First-principles data

Calculations on TaNbV3Ge in P63mc with r²SCAN yield a shear elastic modulus of 69 GPa and a modulus of elasticity of 185 GPa. With Boltzmann equation in r2SCAN, we obtain for hexagonal FeInO3 in P63/mmc (remark: without scattering by spins) a κph anisotropy ratio (max/min, 300 K, r2SCAN-BTE) of 1.15, a minimum principal component of κph(300 K) from the BTE at the r²SCAN level of 17.59 W/mK and a r2SCAN direction-averaged lattice thermal conductivity κL at 300 K of 19.32 W/mK. With r²SCAN, we obtain for La3Ni2Zn2Si4 in Immm a La 5d orbital occupancy per atom of 2.4, an occupied La 5d band center relative to the Fermi level of -2.34 eV, a La 4f orbital occupancy per atom of 0.2, an occupied La 4f band center relative to the Fermi level of -1.97 eV, a Ni 3d orbital occupancy per atom of 8.9 and an occupied Ni 3d band center relative to the Fermi level of -2.06 eV. With LAK, we obtain for Na2ScBiSe2S2 in P2/m (+1.5% isotropic strain within the (001) plane) a strong optical absorption onset E_onset at 10 μm⁻¹ of 2.812 eV, a reflectance at 589 nm of 24.98 %, a real refractive index (589 nm) of 2.999, an absorption index k at 589 nm of 0.000, a real refractive index (193 nm) of 0.898 and an absorption index k at 193 nm of 1.887. With r2SCAN+rVV10, we obtain for C3H10CdNO7P in Cc a 46 component of the elastic stiffness tensor in Voigt notation of 5.2 GPa. Calculations on Ti2PdNi3Al2 in P-4m2 with MACE-MPA-0 (machine-learned potential) yield a bulk elastic modulus of 151 GPa. Calculations on KBa4Hf5N10 in P4/n with r²SCAN yield an E_form of -1.44 eV per atom. With Boltzmann equation in r2SCAN+U, we obtain for Ni6O7 in P-1 (remark: without scattering by spins) a r2SCAN+U Boltzmann-transport phonon thermal conductivity anisotropy factor (highest/lowest direction) at T = 300 K of 1.26, a smallest principal value of the lattice thermal conductivity tensor at 300 K from the Boltzmann transport equation with r²SCAN+U of 8.30 W/mK and a r2SCAN+U BTE lattice thermal conductivity κ_lat at 300 K, averaged over x, y and z of 9.70 W/mK.